## monoclinic Cs$_{2}$CrH$_{4}$F$_{10}$ (P2$_{1}$/c, #14)
r2SCAN+U results
Curie temperature: 0.20 K
T$_{MFA}$: 0.27 K
T$_{CW}$: 0.27 K
magnon energy bandwidth: 0.13 meV
magnon stiffness constant D: 0.49 meV Å²
exchange stiffness coefficient: 0.00 pJ/m

## ZnSc2Se4 (Fd-3m), (110) surface, ending in half a plane of ScSe2 over ZnScSe2, from the bulk band edges
HSE06 results
surface electron affinity χ: 5.2 eV